DFT-LDA gives CuPt-ordered In2AsSb (R3m) (+0.8% biaxial strain in the (11-20) plane) an E_strained − E_unstrained of 1.198 meV per atom and an avg. in-plane stress (+ = tension) of 0.770 GPa.
GGA-PBEsol gives Ga3AlSb4 (P-43m) a cell volume per atom of 29 Å³/atom.
r2SCAN meta-GGA gives KZnAs (P63/mmc) a DOS effective mass m_d* for holes of 1.128 m_e and an energy separation to the next band at the valence band maximum of 0.00 eV.
a model fitted to full electron-phonon transport (PBEsol, on bands fitted to HSE06's) gives InRbO2 (#166) (carriers: electrons) an optimal orientation-averaged n-type S²σ from a model fitted to full e-ph matrix elements of 3.0 μW/(cm K²).
GGA-PBE predicts that titanium monosilicide (TiSi) (#225) has a cell volume per atom of 17 Å³/atom.
HSE06 hybrid DFT gives AgLiNa2Te2 (#26) a calculated minimum direct band gap of 1.98 eV.
r2SCAN meta-GGA predicts that AgKC2 (#123) has a cell volume per atom of 24 Å³/atom.
rSCAN gives Rh6TiTa (#225) (remark: doubtful: it includes the strain energy of another functional's geometry) an energy of mixing ΔE_mix (reference states: TiRh3 and TaRh3, both in space group Pm-3m) of -4.909 meV per atom.